{"compound": "trigonal InLiSeS", "space_group": "No. 164", "method": "r2SCAN+rVV10", "volume of the conventional unit cell [Å³]": 192.0, "number of formula units Z": 2}
{"compound": "cubic PbS2", "space_group": "No. 205", "method": "DFT (r2SCAN)", "volume of the conventional unit cell [Å³]": 332.4, "number of formula units Z": 4}